| Compound | Symmetry | Case | Functional | Remark | Result |
|---|---|---|---|---|---|
| rhombohedral RbNdS<sub>2</sub>(0001)/trigonal SnS<sub>2</sub>(0001) interface | - | - | r2SCAN+rVV10 | - | work per unit area to separate the interface into two free surfaces 0.283 J m⁻²; minimum interfacial distance 3.29 Å; potential step due to the interface dipole -3.02 eV |
| tetragonal B<sub>2</sub>PAs | P-4m2 | - | GLLB-SC | - | calculated band gap 1.59 eV |
| Ag<sub>2</sub>BaGe<sub>2</sub> | - | thin film exposing the (100) face, thickness ≈ 9 Å, Au substituted for the outermost Ag | DFT (PBEsol) | doubtful | N(E) within ~0.2 eV of E<sub>F</sub> 0.540 states/eV per atom |
| monoclinic Zn<sub>3</sub>PBr<sub>2</sub>F | Pm | - | r2SCAN+rVV10 | - | volume per atom 25.1 Å³ per atom |